Calculated properties

| Crystal | Symmetry | Method | Result |
|---|---|---|---|
| tetragonal AlZr | P4/mmm, #123 | DFT (PBE) | unit-cell volume (2 atoms) 38.66 Å³ |
| monoclinic ordered CdSnP<sub>0.5</sub>Sb<sub>1.5</sub> | C2, #5 | DFT (PBEsol) | unit-cell volume 507.6 Å³; number of atoms in the cell 16 |